- cubic rubidium magnesium chloride, +1% biaxial (110) strain at constant perpendicular cell length: WC lowest zone-center optical phonon frequency (negative if imaginary) 62.43 1/cm
- manganese metasilicate (#148), +1.6% equibiaxial strain in (0001): MACE-MPA-0 (machine-learned potential) lowest zone-center optical phonon frequency (negative if imaginary) 164.0 1/cm
- InGa2Al3Sb6 (P3m1): LDA lowest zone-center optical phonon frequency (negative if imaginary) 27.55 1/cm
- Cu₂MgSiSe₂Te₂ (#42): HSE06 lowest zone-center optical phonon frequency (negative if imaginary) 52.97 1/cm
- HfIn₂Ga (#119), fixed HfIn₂Al cell: r2SCAN lowest zone-center optical phonon frequency (negative if imaginary) 59.40 1/cm
- LaCo₃Pd₂ (#65), -2% uniaxial deformation along [010]: PBEsol lowest zone-center optical phonon frequency (negative if imaginary) 73.23 1/cm
- Mg₅HgO₆ (#10): PET-OMat-S (machine-learned potential) lowest zone-center optical phonon frequency (negative if imaginary) 81.42 1/cm, direction-averaged lattice contribution to the thermal conductivity at 300 K 3.648 W m⁻¹ K⁻¹, average κL at 300 K (isotopically pure) 3.685 W m⁻¹ K⁻¹
- Ca₃MnC₄ (#12): MACE-MPA-0 (machine-learned potential) lowest zone-center optical phonon frequency (negative if imaginary) 88.04 1/cm
- ZrVPb (I4/mmm), on the lattice of ZrVSb: HSE06 lowest zone-center optical phonon frequency (negative if imaginary) 66.57 1/cm
- L12 CrNi₃ (#221), +2% uniaxial deformation along [001]: r2SCAN lowest zone-center optical phonon frequency (negative if imaginary) 211.6 1/cm
- nickel germanide (#59), fixed NiSi cell: HSE06 lowest zone-center optical phonon frequency (negative if imaginary) 147.5 1/cm
- Na₃Sr₃AsSb₂ (#189), at p = 4.5 GPa: HSE06 lowest zone-center optical phonon frequency (negative if imaginary) 96.21 1/cm
- MoAlO4 (Cmmm): PET-OMat-S (machine-learned potential) (remark: doubtful: it relaxed to a cell whose proportions differ from the given one's by over 8%) lowest zone-center optical phonon frequency (negative if imaginary) 153.3 1/cm
- Cu3Au-type Ni₃Sn, +1.6% axial strain along [001] at fixed cross-section: r2SCAN lowest zone-center optical phonon frequency (negative if imaginary) 138.3 1/cm
- kesterite CuAgZnSnS₄: PET-MAD-S 1.6 (machine-learned potential) lowest zone-center optical phonon frequency (negative if imaginary) 52.56 1/cm
- Ti₄Ru₃Cu (#47): r2SCAN lowest zone-center optical phonon frequency (negative if imaginary) 74.75 1/cm
- ordered W₀.₅Mo₀.₅Pt₂ (#123), +2.4% axial strain along [001] at fixed cross-section: SevenNet-l3i5 (machine-learned potential) lowest zone-center optical phonon frequency (negative if imaginary) 36.17 1/cm
- Ba₂CuSeO₆ (#225): r2SCAN lowest zone-center optical phonon frequency (negative if imaginary) -54.56 1/cm
- FrPtF6 (R-3m), -1% biaxial strain in the (0001) plane: HSE06 (remark: doubtful: the cell isn't fully relaxed) lowest zone-center optical phonon frequency (negative if imaginary) 39.46 1/cm
- Mg2Hg5S7 (R3m): HSE06 lowest zone-center optical phonon frequency (negative if imaginary) 17.74 1/cm
- BiTeS2 (C2): r2SCAN+D3(BJ) lowest zone-center optical phonon frequency (negative if imaginary) 31.70 1/cm
- NaAuTe (#216): PBEsol lowest zone-center optical phonon frequency (negative if imaginary) 71.18 1/cm
- NaScS₂ (#164): PET-OMat-S (machine-learned potential) lowest zone-center optical phonon frequency (negative if imaginary) 111.2 1/cm
- NbAs2 (C2/m), -3% biaxial strain in the (100) plane: r2SCAN lowest zone-center optical phonon frequency (negative if imaginary) 132.0 1/cm
- Ga₂AlN₂P (#44): r2SCAN lowest zone-center optical phonon frequency (negative if imaginary) 158.7 1/cm
- ordered Ta₁.₅Nb₀.₅Re (#123): HISS lowest zone-center optical phonon frequency (negative if imaginary) 96.29 1/cm
- Ba₂YZrO₆ (#12), -2.4% equibiaxial strain in (001): MACE-MPA-0 (machine-learned potential) lowest zone-center optical phonon frequency (negative if imaginary) 50.13 1/cm
- WMo₂ (#227): SevenNet-l3i5 (machine-learned potential) lowest zone-center optical phonon frequency (negative if imaginary) 88.16 1/cm
- InAl3P2Sb2 (R3m), +1.5% biaxial strain in the (0001) plane: HSE06 lowest zone-center optical phonon frequency (negative if imaginary) 46.39 1/cm
- HP1-SiS2 (P21/c): HSE06+D3 lowest zone-center optical phonon frequency (negative if imaginary) 76.11 1/cm
- TiMoSi₂C₄ (#156): PET-OMat-S (machine-learned potential) lowest zone-center optical phonon frequency (negative if imaginary) 83.97 1/cm
- Na₂H₂ClF₃ (#6), +1.5% equibiaxial strain in (001): MACE-MPA-0 (machine-learned potential) lowest zone-center optical phonon frequency (negative if imaginary) 52.67 1/cm